Simulation summary

crystal, theory, remark, static relative permittivity, lab value
cubic double perovskite BYNO, DFT-PBE, doubtful, 80.0, "static permittivity 29 (ceramic, 300 K, at 4.9 GHz)"